DFT results

Pd₇CuAs₂ (space group I4/mmm) | r2SCAN meta-GGA | states at the Fermi level per eV per atom of its element (Pd 4d) 0.27 | states at the Fermi level per eV per atom of its element (Cu 3d) 0.27 | states at the Fermi level per eV per atom of its element (As 4s) 0.059 | states at the Fermi level per eV per atom of its element (As 4p) 0.45